vanadium tetrafluoride (VF4) (space group P21/c, No. 14) by r2SCAN+U+rVV10 shifted to the HSE06 gap -> photon energy hν at the 1 per micron onset of direct absorption 4.12 eV, calculated energy difference ΔE (absorption onset minus band gap) 0.09 eV, photon energy hν at the 10 per micron onset of direct absorption 4.94 eV, direct-transition absorption coefficient α(589 nm) 0.00 per μm, limiting efficiency of a 0.5-micrometre-thick solar cell based on the direct absorption spectrum 0.0 %
Co3Tl2Br8 (space group C2/m, No. 12) by r2SCAN+U+rVV10 shifted to the HSE06 gap -> photon energy hν at the 1 per micron onset of direct absorption 3.24 eV, calculated energy difference ΔE (absorption onset minus band gap) 0.17 eV, photon energy hν at the 10 per micron onset of direct absorption 4.05 eV, direct-transition absorption coefficient α(589 nm) 0.00 per μm, limiting efficiency of a 0.5-micrometre-thick solar cell based on the direct absorption spectrum 2.4 %
C12H20N12Na2NiO18 (space group P-1, No. 2) by r2SCAN+rVV10 shifted to the HSE06 gap -> photon energy hν at the 1 per micron onset of direct absorption 6.82 eV, calculated energy difference ΔE (absorption onset minus band gap) 2.00 eV, photon energy hν at the 10 per micron onset of direct absorption 7.52 eV, direct-transition absorption coefficient α(589 nm) 0.00 per μm, limiting efficiency of a 0.5-micrometre-thick solar cell based on the direct absorption spectrum 0.0 %
BiBO3 (space group P2/c) by r2SCAN shifted to the HSE06 gap -> photon energy hν at the 1 per micron onset of direct absorption 4.10 eV, calculated energy difference ΔE (absorption onset minus band gap) 0.32 eV, photon energy hν at the 10 per micron onset of direct absorption 4.72 eV, direct-transition absorption coefficient α(589 nm) 0.00 per μm, limiting efficiency of a 0.5-micrometre-thick solar cell based on the direct absorption spectrum 0.0 %
CdScNpO6 (space group P-31c) by r2SCAN shifted to the HSE06 gap -> photon energy hν at the 1 per micron onset of direct absorption 2.94 eV, calculated energy difference ΔE (absorption onset minus band gap) 0.05 eV, photon energy hν at the 10 per micron onset of direct absorption 3.97 eV, direct-transition absorption coefficient α(589 nm) 0.00 per μm, limiting efficiency of a 0.5-micrometre-thick solar cell based on the direct absorption spectrum 4.9 %
CsMgVCl6 (space group C2) by r2SCAN+U+rVV10 shifted to the HSE06 gap -> photon energy hν at the 1 per micron onset of direct absorption 3.10 eV, calculated energy difference ΔE (absorption onset minus band gap) 0.09 eV, photon energy hν at the 10 per micron onset of direct absorption 4.60 eV, direct-transition absorption coefficient α(589 nm) 0.00 per μm, limiting efficiency of a 0.5-micrometre-thick solar cell based on the direct absorption spectrum 1.2 %
PuRbO3Cl (space group P21/m, No. 11) by r2SCAN shifted to the HSE06 gap -> photon energy hν at the 1 per micron onset of direct absorption 2.81 eV, calculated energy difference ΔE (absorption onset minus band gap) 0.00 eV, photon energy hν at the 10 per micron onset of direct absorption 2.96 eV, direct-transition absorption coefficient α(589 nm) 0.00 per μm, limiting efficiency of a 0.5-micrometre-thick solar cell based on the direct absorption spectrum 6.9 %
Mn3K4F12 (space group I41/amd, No. 141) by r2SCAN+U shifted to the HSE06 gap -> photon energy hν at the 1 per micron onset of direct absorption 3.09 eV, calculated energy difference ΔE (absorption onset minus band gap) 0.16 eV, photon energy hν at the 10 per micron onset of direct absorption 3.27 eV, direct-transition absorption coefficient α(589 nm) 0.00 per μm, limiting efficiency of a 0.5-micrometre-thick solar cell based on the direct absorption spectrum 2.5 %
Ba3Sb2O6 (space group P-1) by r2SCAN shifted to the HSE06 gap -> photon energy hν at the 1 per micron onset of direct absorption 3.81 eV, calculated energy difference ΔE (absorption onset minus band gap) 0.03 eV, photon energy hν at the 10 per micron onset of direct absorption 4.43 eV, direct-transition absorption coefficient α(589 nm) 0.00 per μm, limiting efficiency of a 0.5-micrometre-thick solar cell based on the direct absorption spectrum 0.2 %
C15H10BrClO2S (space group P-1, No. 2) by r2SCAN+rVV10 shifted to the HSE06 gap -> photon energy hν at the 1 per micron onset of direct absorption 4.38 eV, calculated energy difference ΔE (absorption onset minus band gap) 0.05 eV, photon energy hν at the 10 per micron onset of direct absorption 4.41 eV, direct-transition absorption coefficient α(589 nm) 0.00 per μm, limiting efficiency of a 0.5-micrometre-thick solar cell based on the direct absorption spectrum 0.0 %
Cs2KGaI4 (space group P2/m) by r2SCAN+rVV10 shifted to the HSE06 gap -> photon energy hν at the 1 per micron onset of direct absorption 4.01 eV, calculated energy difference ΔE (absorption onset minus band gap) 0.22 eV, photon energy hν at the 10 per micron onset of direct absorption 4.38 eV, direct-transition absorption coefficient α(589 nm) 0.00 per μm, limiting efficiency of a 0.5-micrometre-thick solar cell based on the direct absorption spectrum 0.0 %
AlKS2 (space group C2/c, No. 15) by r2SCAN+rVV10 shifted to the HSE06 gap -> photon energy hν at the 1 per micron onset of direct absorption 5.02 eV, calculated energy difference ΔE (absorption onset minus band gap) 0.43 eV, photon energy hν at the 10 per micron onset of direct absorption 5.49 eV, direct-transition absorption coefficient α(589 nm) 0.00 per μm, limiting efficiency of a 0.5-micrometre-thick solar cell based on the direct absorption spectrum 0.0 %
C10H19N2O4P (space group P21, No. 4) by r2SCAN+rVV10 shifted to the HSE06 gap -> photon energy hν at the 1 per micron onset of direct absorption 6.42 eV, calculated energy difference ΔE (absorption onset minus band gap) 0.03 eV, photon energy hν at the 10 per micron onset of direct absorption 6.77 eV, direct-transition absorption coefficient α(589 nm) 0.00 per μm, limiting efficiency of a 0.5-micrometre-thick solar cell based on the direct absorption spectrum 0.0 %
Mg(O2)F2 (space group C2/m) by r2SCAN+rVV10 shifted to the HSE06 gap -> photon energy hν at the 1 per micron onset of direct absorption 4.68 eV, calculated energy difference ΔE (absorption onset minus band gap) 0.25 eV, photon energy hν at the 10 per micron onset of direct absorption 5.10 eV, direct-transition absorption coefficient α(589 nm) 0.00 per μm, limiting efficiency of a 0.5-micrometre-thick solar cell based on the direct absorption spectrum 0.0 %
NaLiBeF4 (space group Pnma) by r2SCAN shifted to the HSE06 gap -> photon energy hν at the 1 per micron onset of direct absorption 10.17 eV, calculated energy difference ΔE (absorption onset minus band gap) 0.20 eV, photon energy hν at the 10 per micron onset of direct absorption 10.50 eV, direct-transition absorption coefficient α(589 nm) 0.00 per μm, limiting efficiency of a 0.5-micrometre-thick solar cell based on the direct absorption spectrum 0.0 %
MnSrO2Cl (space group Cmcm, No. 63) by r2SCAN+U shifted to the HSE06 gap -> photon energy hν at the 1 per micron onset of direct absorption 5.03 eV, calculated energy difference ΔE (absorption onset minus band gap) 0.10 eV, photon energy hν at the 10 per micron onset of direct absorption 5.62 eV, direct-transition absorption coefficient α(589 nm) 0.00 per μm, limiting efficiency of a 0.5-micrometre-thick solar cell based on the direct absorption spectrum 0.0 %
HfBa3F10 (space group Cmcm, No. 63) by r2SCAN shifted to the HSE06 gap -> photon energy hν at the 1 per micron onset of direct absorption 9.07 eV, calculated energy difference ΔE (absorption onset minus band gap) 0.12 eV, photon energy hν at the 10 per micron onset of direct absorption 10.18 eV, direct-transition absorption coefficient α(589 nm) 0.00 per μm, limiting efficiency of a 0.5-micrometre-thick solar cell based on the direct absorption spectrum 0.0 %
C12H10CrO6 (space group P21) by r2SCAN+rVV10 shifted to the HSE06 gap -> photon energy hν at the 1 per micron onset of direct absorption 3.25 eV, calculated energy difference ΔE (absorption onset minus band gap) 0.04 eV, photon energy hν at the 10 per micron onset of direct absorption 3.27 eV, direct-transition absorption coefficient α(589 nm) 0.00 per μm, limiting efficiency of a 0.5-micrometre-thick solar cell based on the direct absorption spectrum 1.7 %
Mn2OF3 (space group Pnma) by r2SCAN+U shifted to the HSE06 gap -> photon energy hν at the 1 per micron onset of direct absorption 2.77 eV, calculated energy difference ΔE (absorption onset minus band gap) 0.11 eV, photon energy hν at the 10 per micron onset of direct absorption 2.92 eV, direct-transition absorption coefficient α(589 nm) 0.00 per μm, limiting efficiency of a 0.5-micrometre-thick solar cell based on the direct absorption spectrum 7.1 %
KNa3WO5 (space group C2/m) by r2SCAN shifted to the HSE06 gap -> photon energy hν at the 1 per micron onset of direct absorption 5.39 eV, calculated energy difference ΔE (absorption onset minus band gap) 0.02 eV, photon energy hν at the 10 per micron onset of direct absorption 5.62 eV, direct-transition absorption coefficient α(589 nm) 0.00 per μm, limiting efficiency of a 0.5-micrometre-thick solar cell based on the direct absorption spectrum 0.0 %
InBa2F7 (space group P21/c, No. 14) by r2SCAN shifted to the HSE06 gap -> photon energy hν at the 1 per micron onset of direct absorption 7.62 eV, calculated energy difference ΔE (absorption onset minus band gap) 0.12 eV, photon energy hν at the 10 per micron onset of direct absorption 8.28 eV, direct-transition absorption coefficient α(589 nm) 0.00 per μm, limiting efficiency of a 0.5-micrometre-thick solar cell based on the direct absorption spectrum 0.0 %
yttrium fluorocarbonate (Y(CO3)F) (space group P-62m, No. 189) by r2SCAN shifted to the HSE06 gap -> photon energy hν at the 1 per micron onset of direct absorption 7.12 eV, calculated energy difference ΔE (absorption onset minus band gap) 0.50 eV, photon energy hν at the 10 per micron onset of direct absorption 7.88 eV, direct-transition absorption coefficient α(589 nm) 0.00 per μm, limiting efficiency of a 0.5-micrometre-thick solar cell based on the direct absorption spectrum 0.0 %
SnSrCs2O4 (space group I-4, No. 82) by r2SCAN shifted to the HSE06 gap -> photon energy hν at the 1 per micron onset of direct absorption 4.70 eV, calculated energy difference ΔE (absorption onset minus band gap) 0.45 eV, photon energy hν at the 10 per micron onset of direct absorption 5.16 eV, direct-transition absorption coefficient α(589 nm) 0.00 per μm, limiting efficiency of a 0.5-micrometre-thick solar cell based on the direct absorption spectrum 0.0 %
TaInBaO5 (space group C2/c, No. 15) by r2SCAN shifted to the HSE06 gap -> photon energy hν at the 1 per micron onset of direct absorption 4.71 eV, calculated energy difference ΔE (absorption onset minus band gap) 0.43 eV, photon energy hν at the 10 per micron onset of direct absorption 5.30 eV, direct-transition absorption coefficient α(589 nm) 0.00 per μm, limiting efficiency of a 0.5-micrometre-thick solar cell based on the direct absorption spectrum 0.0 %
ScMgRbCl6 (space group P-31c, No. 163) by r2SCAN+rVV10 shifted to the HSE06 gap -> photon energy hν at the 1 per micron onset of direct absorption 5.80 eV, calculated energy difference ΔE (absorption onset minus band gap) 0.02 eV, photon energy hν at the 10 per micron onset of direct absorption 5.83 eV, direct-transition absorption coefficient α(589 nm) 0.00 per μm, limiting efficiency of a 0.5-micrometre-thick solar cell based on the direct absorption spectrum 0.0 %
AgTi2(AsO4)3 (space group R-3c) by r2SCAN shifted to the HSE06 gap -> photon energy hν at the 1 per micron onset of direct absorption 3.62 eV, calculated energy difference ΔE (absorption onset minus band gap) 0.06 eV, photon energy hν at the 10 per micron onset of direct absorption 4.37 eV, direct-transition absorption coefficient α(589 nm) 0.00 per μm, limiting efficiency of a 0.5-micrometre-thick solar cell based on the direct absorption spectrum 0.8 %
AgSbH2F8 (space group P-1) by r2SCAN+rVV10 shifted to the HSE06 gap -> photon energy hν at the 1 per micron onset of direct absorption 5.51 eV, calculated energy difference ΔE (absorption onset minus band gap) 1.02 eV, photon energy hν at the 10 per micron onset of direct absorption 8.00 eV, direct-transition absorption coefficient α(589 nm) 0.00 per μm, limiting efficiency of a 0.5-micrometre-thick solar cell based on the direct absorption spectrum 0.0 %
Na2MnI2Br2 (space group Cmmm) by r2SCAN+U+rVV10 shifted to the HSE06 gap -> photon energy hν at the 1 per micron onset of direct absorption 4.42 eV, calculated energy difference ΔE (absorption onset minus band gap) 0.71 eV, photon energy hν at the 10 per micron onset of direct absorption 5.02 eV, direct-transition absorption coefficient α(589 nm) 0.00 per μm, limiting efficiency of a 0.5-micrometre-thick solar cell based on the direct absorption spectrum 0.0 %
C20H16Cl2O4S2 (space group P-1, No. 2) by r2SCAN+rVV10 shifted to the HSE06 gap -> photon energy hν at the 1 per micron onset of direct absorption 4.22 eV, calculated energy difference ΔE (absorption onset minus band gap) 0.08 eV, photon energy hν at the 10 per micron onset of direct absorption 4.22 eV, direct-transition absorption coefficient α(589 nm) 0.00 per μm, limiting efficiency of a 0.5-micrometre-thick solar cell based on the direct absorption spectrum 0.0 %
BaGa2O4 (space group Ama2) by r2SCAN shifted to the HSE06 gap -> photon energy hν at the 1 per micron onset of direct absorption 4.89 eV, calculated energy difference ΔE (absorption onset minus band gap) 0.08 eV, photon energy hν at the 10 per micron onset of direct absorption 5.58 eV, direct-transition absorption coefficient α(589 nm) 0.00 per μm, limiting efficiency of a 0.5-micrometre-thick solar cell based on the direct absorption spectrum 0.0 %
TaNa5O5 (space group C2/c, No. 15) by r2SCAN shifted to the HSE06 gap -> photon energy hν at the 1 per micron onset of direct absorption 4.30 eV, calculated energy difference ΔE (absorption onset minus band gap) 0.18 eV, photon energy hν at the 10 per micron onset of direct absorption 5.73 eV, direct-transition absorption coefficient α(589 nm) 0.00 per μm, limiting efficiency of a 0.5-micrometre-thick solar cell based on the direct absorption spectrum 0.0 %
UCs2I2Br4 (space group I4/mmm, No. 139) by r2SCAN+U shifted to the HSE06 gap -> photon energy hν at the 1 per micron onset of direct absorption 3.03 eV, calculated energy difference ΔE (absorption onset minus band gap) 0.04 eV, photon energy hν at the 10 per micron onset of direct absorption 5.00 eV, direct-transition absorption coefficient α(589 nm) 0.00 per μm, limiting efficiency of a 0.5-micrometre-thick solar cell based on the direct absorption spectrum 2.6 %